Simulation summary

## CaIrP in I4₁md
r2SCAN meta-GGA results
λ at the reflectance dip: 560 nm
R at the reflectance dip: 44 %

## Cs₂YbIBrCl₂ in I4mm
r2SCAN+rVV10 results
conduction-band density-of-states effective mass: 0.35 m0
effective density of states at the conduction band edge at 300 K: 5.2e+18 per cm³
energy difference between the first and second conduction bands: 0.19 eV
effective mass of holes: 49 m0
mdh*: 35 m0
300 K effective density of valence-band states NV: 5.3e+21 per cm³

## CuGa₂Te₄ in I4̄2m
r2SCAN+rVV10 results
modulus of rigidity: 17.1 GPa
Young's modulus: 44.7 GPa
Poisson's ratio: 0.31
density: 5.89 g/cm^3
K: 38.9 GPa
universal anisotropy factor AU: 0.67

## Ba₂YTaO₆ (barium yttrium tantalate) in Fm3̄m, Zr at the Y position (Zr_Y)
r2SCAN with HSE06 band edges results
remark: The perfect crystal gains by a distortion that a defect or a carrier set off in another calculation, so it is probably unstable at 0 K, and these numbers are for the undistorted form
E(+/0) - E_VBM: 4.96 eV
E_CBM - E(+/0): 0.01 eV

## LiMg(NH₃)₂(BH₄)₃ in P6₃/m, holes
HSE06+SOC results
remark: The holes are so heavy that they may hop rather than move in bands, which the calculation assumes
thermopower at 300 K for a doping level of 1e+18 cm⁻³: 704 μV K⁻¹
thermopower at 300 K for a doping level of 1e+19 cm⁻³: 507 μV K⁻¹
thermopower at 300 K for a doping level of 1e+20 cm⁻³: 315 μV K⁻¹
thermopower at 300 K for a doping level of 1e+21 cm⁻³: 157 μV K⁻¹

## Na₃VOS₃ in Cmc2₁, holes
r2SCAN+SOC results
thermopower at 900 K for a doping level of 1e+18 cm⁻³: 797 μV K⁻¹
thermopower at 900 K for a doping level of 1e+19 cm⁻³: 598 μV K⁻¹
thermopower at 900 K for a doping level of 1e+20 cm⁻³: 401 μV K⁻¹
thermopower at 900 K for a doping level of 1e+21 cm⁻³: 210 μV K⁻¹

## YbInI₄ in P2/m
r2SCAN+rVV10 results
size of the spin moment per ytterbium atom with spin-orbit interaction included: 0.26 Bohr magnetons

## Tl₂Ni₃S₄ in Fmmm
r2SCAN meta-GGA results
electron m* (∥ a): 0.40 m0
electron effective mass me* along the c direction: 0.71 m0
electron effective mass along b: 1.2 m0

## CoSb₂O₃Br₂ in P1̄
r2SCAN+U+rVV10 results
ΔHf: -1.23 eV atom⁻¹

## ScAlN₂ in R3m
HSE06 hybrid DFT results
computed VBM–CBM gap: 4.18 eV

## FeRhPtZn in F-43m
r2SCAN meta-GGA results
magnetization M: 1.08 μB/atom

## Hf5MnRu4 in P4/mmm
r2SCAN meta-GGA results
remark: the magnetic order is undecided
maximum magnetic moment on an individual atom: 0.21 Bohr magnetons
magnetisation μ0M: 0.01 T
modulus of the electron spin polarization P(EF): 32 %
energetic preference for ferromagnetism over the lowest-lying alternative ordering: 0.0 meV per magnetic atom

## InAlN₂ in Pna2₁
HSE06 hybrid DFT results
atomic volume: 12.6 Å³ per atom

## InAl₂As₃ in Cm, ordered Cm structure
HSE06 hybrid DFT results
ΔHf: -0.54 eV atom⁻¹

## Zr₄GaC₂ in Cmcm
r2SCAN meta-GGA results
temperature coefficient of resistivity at 300 K: 0.41 % per K
resistivity ρ at T = 77 K: 4.3 uOhm cm
300 K resistivity of a 8 nm line along the most conductive of the three axes: 33 uOhm cm
current-weighted electron mean free path at 300 K: 4.8 nm
τ_Drude (300 K): 11 fs
electronic heat conductivity λe at 300 K by the Wiedemann–Franz–Lorenz law: 19 W/m-K

## LaNiAuAl2 in P4/nmm
r2SCAN meta-GGA results
interband imaginary permittivity ε″ at 3 eV: 9.0
interband imaginary permittivity ε″ at 5 eV: 6.3

## Al₂BAs₃ in P3m1, uniaxial strain ∥ [0001]: +1%, transverse dimensions constant
HSEsol results
computed VBM–CBM gap: 1.16 eV

## RbNaNpCl₆ in P3̄1c
r2SCAN+rVV10 shifted to the HSE06 gap results
direct absorption onset at α = 1 μm⁻¹: 3.77 eV
computed onset–gap separation (E_onset − E_gap): 0.05 eV
direct absorption onset at α = 10 μm⁻¹: 4.96 eV
direct-transition absorption coefficient α(589 nm): 0.00 per μm
ideal solar conversion efficiency of a 0.5 micron thick PV cell without phonon-assisted absorption: 0.2 %

## MgZnTeSe in R3m, electrons
r2SCAN+SOC results
thermopower at 900 K for a doping level of 1e+18 cm⁻³: -445 μV K⁻¹
thermopower at 900 K for a doping level of 1e+19 cm⁻³: -262 μV K⁻¹
thermopower at 900 K for a doping level of 1e+20 cm⁻³: -158 μV K⁻¹

## Pd₄Co₄Si₃Ge in I4mm
r2SCAN meta-GGA results
N(E) within ~0.4 eV of EF: 0.848 states/eV per atom
G_Hill: 65.69 GPa
Hill-averaged Young's modulus: 177.3 GPa
C11: 305.8 GPa
C12: 92.39 GPa
C13: 169.3 GPa

## RbAgThS3 in Cmcm
r2SCAN+rVV10 results
bulk elastic modulus: 35 GPa

## Mn₂FeRuO₆ in R3, start: r²SCAN
G0W0@r2SCAN results
energy separation between spin-up and spin-down conduction band edges from one-shot GW on r2SCAN: 2.01 eV
energy separation between the spin-up and spin-down valence band maxima in single-shot GW starting from r2SCAN: 0.84 eV

## Y2Zn2Ga in C2/m
r2SCAN meta-GGA results
average Bader charge of Y: 1.55 e
average Bader charge of Zn: -1.04 e
average Bader charge of Ga: -1.03 e

## Mn2HfWO8 in Cmmm
MS-PBEl results
largest atomic spin magnetic moment: 3.701 Bohr magnetons

## CrTiO₄ in Cc
r2SCAN+U results
maximum magnetic moment on an individual atom: 1.88 Bohr magnetons
magnetisation μ0M: 0.39 T
energetic preference for ferromagnetism over the lowest-lying alternative ordering: 25 meV per magnetic atom

## Ti₅TaSn₂ in P4̄m2
r2SCAN meta-GGA results
worst-axis ρ0λ: 17.4 ×10⁻¹⁶ Ω m²
transport spin polarisation: 36 %

## Al₃Bi₂Te in I4/mmm
r2SCAN+rVV10 results
magnetization M: 0.00 μB/atom

## K₂PdP₂ in Cmcm, at T = 300 K
r2SCAN+rVV10 results
lattice thermal conductivity along the a axis within a single 100 nm grain: 0.89 W/m-K
intragranular κ_lat along the b axis (grain size 100 nm): 0.68 W/m-K
lattice thermal conductivity κL of an individual 100 nm crystallite along the c axis: 1.4 W/m-K

## YBO2Se in Cmc21, Se vacancy
r2SCAN with HSE06 band edges results
remark: further charges may be stable
zero-phonon line (ZPL) for electron capture at q = +2: 1.74 eV
relaxation energy for electron capture in charge state +2: 0.63 eV
average vibrational quantum for electron capture by a centre of charge +2: 32 meV
lower bound on the electron–phonon coupling strength (Huang–Rhys S) for electron capture at defect charge +2: 19.7
classical electron capture barrier ΔEb (initial charge +2): 0.49 eV
peak photon energy emitted if electron capture by the +2 charge state is radiative: 1.11 eV

## CuZnRuO4 in Imma
r2SCAN+SOC results
Cu orbital magnetic moment (spin quantization axis along b): 0.025 Bohr magnetons

## IrPd₅ in P6̄m2, (112̄0) surface, 6.8 Å thin film
r2SCAN meta-GGA results
surface energy: 1.86 J/m²

## MgAlB₄ in Pbam
r2SCAN meta-GGA results
unscreened free-electron (Drude) plasma energy: 5.16 eV
smallest eigenvalue of the unscreened plasma frequency tensor: 3.19 eV
lowest plasmon energy: 2.56 eV
interband absorption edge: 3.38 eV
above-plasmon transparency window width: 0.82 eV
percentage of solar radiation absorbed by an opaque slab: 45 %